DFT results

r2SCAN predicts that Rh6Be5As (Cmmm) has a 4d orbital population per Rh atom (occupied states) of 8.3, an E_F-referenced center of mass of the occupied Rh 4d partial DOS of -2.90 eV, a 4s orbital population per As atom (occupied states) of 1.3, an E_F-referenced center of mass of the occupied As 4s partial DOS of -13.28 eV, a 4p orbital population per As atom (occupied states) of 3.1 and an E_F-referenced center of mass of the occupied As 4p partial DOS of -6.03 eV.
r2SCAN predicts that Nd2Fe15Al2 (R-3m) has an electric field gradient V_zz at Al of 0.66 ×10²¹ V/m², an aluminum electric field gradient (EFG) asymmetry parameter of 0.00, a magnitude of the Al quadrupole coupling constant of 2.34 MHz and a highest Al NQR frequency of 0.702 MHz.
r2SCAN gives Mg2Ni4Si3 (Cmce) a 3d orbital population per Ni atom (occupied states) of 9.0, an E_F-referenced center of mass of the occupied Ni 3d partial DOS of -2.46 eV, a 3p orbital population per Si atom (occupied states) of 3.3 and an E_F-referenced center of mass of the occupied Si 3p partial DOS of -4.45 eV.
r2SCAN predicts that Ba7Cu3 (P6_3mc) has a 5p orbital population per Ba atom (occupied states) of 6.0, an E_F-referenced center of mass of the occupied Ba 5p partial DOS of -14.51 eV, a 3d orbital population per Cu atom (occupied states) of 9.9 and an E_F-referenced center of mass of the occupied Cu 3d partial DOS of -2.75 eV.
r²SCAN+rVV10 gives Ni2RhTe6(0001) surface (P-31m) (top layer 3 Te, then Ni2Rh) a specific surface energy of 0.31 J/m^2.
r²SCAN+rVV10 shifted to the HSE06 gap gives C9H10N4O2 (P-1) a refractive index at 589 nm in a direction 37° from the b axis of 1.52, a refractive index at 589 nm at 34° to the c axis of 1.97 and a principal refractive index at 589 nm (45° from a) of 2.35.
r2SCAN predicts that Zr3Mn2Fe (P4/mmm) has a shortest Zr–Fe bond length of 2.77 Å and a shortest Zr–Mn bond length of 2.92 Å.
r2SCAN gives Na3BiMg2O6 (C2/m) a maximum phonon wavenumber of 617 1/cm, a maximum ω_LO(Γ) of 617 1/cm, a mean vibrational frequency of 324 1/cm, a Debye characteristic temperature from the first moment of the phonon spectrum of 622 K, a largest phonon DOS gap of 8 1/cm and a zero-point energy correction of 60.3 meV per atom.
r²SCAN+U gives YFePoO6 (P-31c) a Fe spin moment magnitude (with SOC) of 4.02 μB.
r2SCAN predicts that Sr2InIrO6 (C2/m) has an Ir spin moment magnitude (with SOC) of 0.70 μB and an O spin moment magnitude (with SOC) of 0.08 μB.
HSE06, with r²SCAN's spin-orbit correction predicts that CuInSnSe4 (I-4) has a calculated band-gap energy (E_g) in the PV cell of 1.20 eV. Experimentally, CuInSnSe4 (tetragonal) has a band gap of 0.71 eV.
PBEsol predicts that CuIn2AsSe2 (I-4m2) (+1.5% biaxial strain in the (001) plane) has a lowest optical-branch frequency at the BZ center (negative for an imaginary mode) of 40.88 1/cm.
PBEsol predicts that 21R-silicon carbide (ε_[1-100] = -3%, uniaxial) has a mean transverse strain ε_trans of 0.494 %.
r2SCAN gives Sr3BiV3O12 (C2/m) an E_above_hull of 77 meV per atom, a cohesion energy of 5.68 eV/atom, a density ρ of 5.01 g/cm3 and a formation energy with SOC of -2.714 eV/atom.
r2SCAN gives Ba2Zn3Al5 (Ibam) an absorption cross section per unit volume of a small sphere in water from 400 to 700 nm of 14 μm²/μm³ and an absorption cross section per unit volume of a small sphere in water from 700 to 1350 nm of 6.8 μm²/μm³.
r²SCAN with HSE06 band edges gives S on F's site in Sr5CaAl2O8F2 (Fmm2) (in the growth that favours it most) (remark: further charges may be stable) a formation energy for E_F in the middle of the band gap of 2.12 eV.
HSE06 gives KAuH (C2/m) a calculated E_g (direct) of 1.65 eV, a calculated E_g^SOC of 1.46 eV and a calculated smallest direct gap including spin–orbit coupling (SOC) of 1.71 eV.
PBEsol+DMFT gives FeIrPtGa (F-43m) a maximum dynamically screened moment of a d shell in the paramagnetic state of 2.839 μB and a max. instantaneous d moment of 2.973 μB.
r2SCAN predicts that Ba2Si5N8 (Pmn2_1) has a density ρ of 4.63 g/cm3, a formation energy ΔE_cp relative to the most competing phases of -18 meV per atom and a cohesion energy of 5.75 eV/atom.
TM predicts that a two-dimensional (2D) nanosheet of germanium diarsenide (Pbam) (1-layer-thick film) has a surface ionization potential (IP) of 5.23 eV.
r2SCAN predicts that Ca2Pd3Al5 (Ibam) has a shortest Pd–Al bond length of 2.51 Å and a shortest Ca–Al bond length of 3.16 Å.
PBEsol predicts that palladium incorporated on the lithium sublattice (Pd_Li) in CsLi2BiBr6 (R-3) (1 out of 6) has a substitutional energy of 3.66 eV.
r2SCAN predicts that CaRhSi4 (C2/m) has a reflectivity (450 nm) of 49 %, a reflectivity (550 nm) of 51 %, a reflectivity (633 nm) of 54 % and a reflectivity (650 nm) of 54 %.
r²SCAN+rVV10 predicts that thallium(III) chloride (C2/m) has an intralayer electron effective mass of 0.62 m₀, a DOS effective mass m_d* of the conduction band of 0.55 m₀, an effective density of states at the conduction band edge at 300 K of 1e+19 cm^-3, an energy separation between the two lowest conduction bands of 0.56 eV, a m_h of 3.2 m₀ and an intralayer hole effective mass of 4.7 m₀.